Calculated properties

Within r2SCAN+rVV10, triclinic KOH·5H2O (space group P1, no. 1) is found to have a volume of 8 Å³ per atom.